- La$_{5}$Ge$_{3}$P in P6$_{3}$/mcm: r2SCAN meta-GGA Re ε$_{r}$ at 633 nm wavelength 11, imaginary part of the dielectric function at 633 nm 15
- intermetallic SrMgRh in I4/mmm: r2SCAN meta-GGA Re ε$_{r}$ at 633 nm wavelength -4.5, imaginary part of the dielectric function at 633 nm 12
- intermetallic ZrTi$_{2}$Co$_{2}$ in Cmc2$_{1}$: r2SCAN meta-GGA Re ε$_{r}$ at 633 nm wavelength 7.1, imaginary part of the dielectric function at 633 nm 26
- intermetallic La$_{3}$Ru$_{2}$Ga$_{7}$ in Cmmm: r2SCAN meta-GGA Re ε$_{r}$ at 633 nm wavelength 8.1, imaginary part of the dielectric function at 633 nm 20